Computed values

| compound | symmetry | method | thermal-conductivity-weighted median phonon mean free path at 300 K from r2SCAN BTE calculations [nm] | τ_4ph⁻¹/τ_tot⁻¹ for heat-carrying modes (r2SCAN-BTE, T = 300 K) [%] |
|---|---|---|---|---|
| CdZnPb2As4 | I-4 | r²SCAN+rVV10 | 232.1 | 25.2 |